Calculated properties

a-Si–Y–B–O–N (30.2 at.% Si, 7.1 at.% Y, 2 at.% B, 34.7 at.% O and 26.1 at.% N) | r2SCAN+rVV10 (remark: a learned potential made the glass) | harmonic specific heat at 100 K: 0.203 J/g·K | harmonic specific heat at 150 K: 0.333 J/g·K | harmonic specific heat at 200 K: 0.445 J/g·K | harmonic specific heat at 250 K: 0.540 J/g·K | harmonic specific heat at 300 K: 0.620 J/g·K | harmonic specific heat at 400 K: 0.739 J/g·K
amorphous La61Si39 oxide | r2SCAN+rVV10 (remark: a learned potential made the glass) | harmonic specific heat at 100 K: 0.189 J/g·K | harmonic specific heat at 150 K: 0.268 J/g·K | harmonic specific heat at 200 K: 0.326 J/g·K | harmonic specific heat at 250 K: 0.369 J/g·K | harmonic specific heat at 300 K: 0.402 J/g·K | harmonic specific heat at 400 K: 0.448 J/g·K
a-Pb–O–Bi–Al–Si (6.8 at.% Pb, 63.3 at.% O, 3.5 at.% Bi, 3.3 at.% Al and 23.2 at.% Si) | r2SCAN+rVV10 (remark: a learned potential made the glass) | harmonic specific heat at 100 K: 0.184 J/g·K | harmonic specific heat at 150 K: 0.263 J/g·K | harmonic specific heat at 200 K: 0.327 J/g·K | harmonic specific heat at 250 K: 0.380 J/g·K | harmonic specific heat at 300 K: 0.423 J/g·K | harmonic specific heat at 400 K: 0.488 J/g·K
a-Hf–Mg–O (22.2 at.% Hf, 16.7 at.% Mg and 61.1 at.% O) | r2SCAN+rVV10 (remark: a learned potential made the glass) | harmonic specific heat at 100 K: 0.136 J/g·K | harmonic specific heat at 150 K: 0.212 J/g·K | harmonic specific heat at 200 K: 0.273 J/g·K | harmonic specific heat at 250 K: 0.319 J/g·K | harmonic specific heat at 300 K: 0.352 J/g·K | harmonic specific heat at 400 K: 0.394 J/g·K
a-Hf–Lu–O–N (26.1 at.% Hf, 14.7 at.% Lu, 29.6 at.% O and 29.6 at.% N) | r2SCAN+rVV10 (remark: a learned potential made the glass) | harmonic specific heat at 500 K: 0.278 J/g·K | harmonic specific heat at 600 K: 0.286 J/g·K
a-Zn–Sn–Mg–O (25.9 at.% Zn, 10.7 at.% Sn, 8 at.% Mg and 55.4 at.% O) | r2SCAN+rVV10 (remark: a learned potential made the glass) | harmonic specific heat at 500 K: 0.558 J/g·K | harmonic specific heat at 600 K: 0.575 J/g·K
Ni3B amorphous alloy | r2SCAN (remark: a learned potential made the glass) | harmonic specific heat at 500 K: 0.498 J/g·K | harmonic specific heat at 600 K: 0.508 J/g·K
amorphous Ge16Sb10As6S68 | r2SCAN+rVV10 (remark: a learned potential made the glass) | harmonic specific heat at 500 K: 0.477 J/g·K | harmonic specific heat at 600 K: 0.483 J/g·K
amorphous Hf53Si47 oxide | r2SCAN+rVV10 (remark: a learned potential made the glass) | harmonic specific heat at 500 K: 0.450 J/g·K | harmonic specific heat at 600 K: 0.472 J/g·K
a-SiNO (atomic ratio Si:N:O = 47:43:10, mass density 2.589 g cm⁻³) | r2SCAN+rVV10 (remark: a learned potential made the glass) | harmonic specific heat at 500 K: 0.955 J/g·K | harmonic specific heat at 600 K: 1.02 J/g·K
FeP amorphous alloy (atomic ratio Fe:P = 76:24) | r2SCAN (remark: a learned potential made the glass) | harmonic specific heat at 500 K: 0.481 J/g·K | harmonic specific heat at 600 K: 0.486 J/g·K
amorphous La50Nb37Ta13 oxide | r2SCAN+rVV10 (remark: a learned potential made the glass) | harmonic specific heat at 100 K: 0.172 J/g·K | harmonic specific heat at 150 K: 0.245 J/g·K | harmonic specific heat at 200 K: 0.299 J/g·K | harmonic specific heat at 250 K: 0.338 J/g·K | harmonic specific heat at 300 K: 0.367 J/g·K | harmonic specific heat at 400 K: 0.403 J/g·K
a-Al–Ta–Hf–O (23.8 at.% Al, 7.6 at.% Ta, 4.7 at.% Hf and 64 at.% O) | r2SCAN+rVV10 (remark: a learned potential made the glass) | harmonic specific heat at 100 K: 0.147 J/g·K | harmonic specific heat at 150 K: 0.242 J/g·K | harmonic specific heat at 200 K: 0.323 J/g·K | harmonic specific heat at 250 K: 0.388 J/g·K | harmonic specific heat at 300 K: 0.439 J/g·K | harmonic specific heat at 400 K: 0.507 J/g·K
a-Ge5Te2Se3 | r2SCAN+rVV10 (remark: a learned potential made the glass) | harmonic specific heat at 100 K: 0.212 J/g·K | harmonic specific heat at 150 K: 0.249 J/g·K | harmonic specific heat at 200 K: 0.265 J/g·K | harmonic specific heat at 250 K: 0.274 J/g·K | harmonic specific heat at 300 K: 0.279 J/g·K | harmonic specific heat at 400 K: 0.284 J/g·K
a-Hf–Ti–La–O (25.8 at.% Hf, 4.4 at.% Ti, 3.7 at.% La and 66 at.% O) | r2SCAN+rVV10 (remark: a learned potential made the glass) | harmonic specific heat at 100 K: 0.126 J/g·K | harmonic specific heat at 150 K: 0.187 J/g·K | harmonic specific heat at 200 K: 0.235 J/g·K | harmonic specific heat at 250 K: 0.271 J/g·K | harmonic specific heat at 300 K: 0.297 J/g·K | harmonic specific heat at 400 K: 0.331 J/g·K
amorphous Si17Te83 | r2SCAN+rVV10 (remark: a learned potential made the glass) | harmonic specific heat at 100 K: 0.170 J/g·K | harmonic specific heat at 150 K: 0.192 J/g·K | harmonic specific heat at 200 K: 0.204 J/g·K | harmonic specific heat at 250 K: 0.210 J/g·K | harmonic specific heat at 300 K: 0.214 J/g·K | harmonic specific heat at 400 K: 0.219 J/g·K
a-GeAsTe (atomic ratio Ge:As:Te = 44:20:36) | r2SCAN+rVV10 (remark: a learned potential made the glass) | harmonic specific heat at 100 K: 0.197 J/g·K | harmonic specific heat at 150 K: 0.230 J/g·K | harmonic specific heat at 200 K: 0.245 J/g·K | harmonic specific heat at 250 K: 0.253 J/g·K | harmonic specific heat at 300 K: 0.258 J/g·K | harmonic specific heat at 400 K: 0.262 J/g·K
a-Si–B–O–N (27.3 at.% Si, 14.7 at.% B, 20.3 at.% O and 37.7 at.% N) | r2SCAN+rVV10 (remark: a learned potential made the glass) | harmonic specific heat at 500 K: 1.04 J/g·K | harmonic specific heat at 600 K: 1.12 J/g·K
a-Hf–O–N (36.6 at.% Hf, 43.7 at.% O and 19.7 at.% N) | r2SCAN+rVV10 (remark: a learned potential made the glass) | harmonic specific heat at 500 K: 0.296 J/g·K | harmonic specific heat at 600 K: 0.306 J/g·K
S₄₀As₃₇Ga₂₃ glass | r2SCAN+rVV10 (remark: a learned potential made the glass) | harmonic specific heat at 100 K: 0.249 J/g·K | harmonic specific heat at 150 K: 0.323 J/g·K | harmonic specific heat at 200 K: 0.364 J/g·K | harmonic specific heat at 250 K: 0.388 J/g·K | harmonic specific heat at 300 K: 0.402 J/g·K | harmonic specific heat at 400 K: 0.418 J/g·K
amorphous Al70Si30 oxynitride with 39% N | r2SCAN+rVV10 (remark: a learned potential made the glass) | harmonic specific heat at 500 K: 0.995 J/g·K | harmonic specific heat at 600 K: 1.06 J/g·K
a-SnGeTeSe (atomic ratio Sn:Ge:Te:Se = 13:37:29:21) | r2SCAN+rVV10 (remark: a learned potential made the glass) | harmonic specific heat at 500 K: 0.257 J/g·K | harmonic specific heat at 600 K: 0.258 J/g·K
amorphous Co69B18Zr13 | r2SCAN (remark: a learned potential made the glass) | harmonic specific heat at 500 K: 0.434 J/g·K | harmonic specific heat at 600 K: 0.441 J/g·K
a-Ta–Nb–Hf–Ge–O (11.6 at.% Ta, 9.3 at.% Nb, 5.4 at.% Hf, 3.6 at.% Ge and 70.1 at.% O) | r2SCAN+rVV10 (remark: a learned potential made the glass) | harmonic specific heat at 100 K: 0.148 J/g·K | harmonic specific heat at 150 K: 0.218 J/g·K | harmonic specific heat at 200 K: 0.273 J/g·K | harmonic specific heat at 250 K: 0.314 J/g·K | harmonic specific heat at 300 K: 0.346 J/g·K | harmonic specific heat at 400 K: 0.387 J/g·K